Computed values

Crystal  Symmetry  Theory  Energy of formation [eV/atom]
In2Ag4Cu2Au  Cm, no. 8  LDA  -0.02
MgPb5Se3Te3  P3m1, no. 156  PBEsol  -0.53